Calculated properties

* ScSbS (P4/nmm): SevenNet-0 (machine-learned potential) lowest optical phonon at the zone centre (negative if imaginary) 42.20 cm⁻¹
* SrCaMn2O6 (Pmc21), (1 1 0) surface plane, top layer O, then a half-occupied layer of Mn and O: r²SCAN+U outer atoms move out from slab middle (O) 0.56 Å
* TiNiRhIn (I-4m2): DFT-r2SCAN mean interband ε2 from 800 to 2500 nm 30
* Fe5Si (C2/m): DFT-r2SCAN mean Bader charge (Fe) 0.05 e, mean Bader charge (Si) -0.24 e
* Nb2Cr2C3 (C2/m), (31-1) surface: DFT-r2SCAN (remark: on (31−1), O next to Nb, H to Cr and Nb) barrier to splitting adsorbed H2O in r2SCAN 0.61 eV, energy of H2O's fragments side by side in r2SCAN -1.48 eV, transition-state energy for splitting H2O in r2SCAN -0.154 eV
* Sc4Cu3Au2 (C2/m): DFT-r2SCAN formation energy -0.4 eV/atom
* Cr5CoGa2 (P4/mmm), double counting: fixed, bands: pbesol, kelvin: 600: PBEsol+DMFT at 600 K with a fixed double counting magnetic ions' share of the states at the poorer edge of the gap by DMFT, taken as 0 if there is no gap or a wide band sets it 0.00 %
* SrCaMg2Ag4 (R-3m): DFT-r2SCAN colour CIELAB (L*) 89, colour CIELAB (a*) 0.00, colour CIELAB (b*) 2, colour CIELAB (C*) 2
* RbGeBr3 (Pna21), conduction electrons: HSE06 + spin-orbit coupling highest power factor over relaxation time (300 K) 15 ×10¹⁰ W/(m K² s), highest power factor over relaxation time (600 K) 46 ×10¹⁰ W/(m K² s), highest power factor over relaxation time (900 K) 77 ×10¹⁰ W/(m K² s)
* NaErO2 (C2/c), point defect N(O), site 8f at 0.23 0.31 0.71, in the growth that favours it most: r²SCAN with HSE06 band edges formation energy with Fermi level at valence band top (charge +2) 0.02 eV, formation energy with Fermi level at valence band top (charge +1) 0.61 eV, formation energy with Fermi level at valence band top (charge 0) 1.91 eV, formation energy with Fermi level at valence band top (charge -1) 4.41 eV
* RuO2 (Pa-3), V substituting for Ru, 1 in 8: LAK density of states within about 0.4 eV of the Fermi level 0.577 states/eV per atom
* CaTh(PO4)2 (P-1): DFT-r2SCAN hole mass (along b) 2.8 m_e, hole mass (at 17° from c) 7.0 m_e, hole mass (at 17° from the normal to the bc plane) 14 m_e